Formula & Space group & Functional & Ta magnetic moment [μB] & Cr magnetic moment [μB] \\
\hline
TaCrPt6 & P4/mmm, #123 & DFT (r2SCAN) & 0.07 & 3.46 \\